First-principles data

Task: estimate the r2SCAN+rVV10 result for C4H3CuI2N2 (P21/c).
Answer: average Bader charge of Cu 0.63 e, average Bader charge of C 0.48 e, average Bader charge of N -1.28 e, average Bader charge of H 0.12 e and average Bader charge of I -0.17 e